At the r²SCAN+rVV10 level, non-crystalline Ge0.17As0.13Te0.27Se0.43 (remark: a learned potential made the glass) shows a mass density of 4.694 g/cc, a modulus of elasticity of 15.101 GPa, a mean coordination number of 2.490, an avg. bond length of 2.491 Å and a formation energy of -0.064 eV/atom.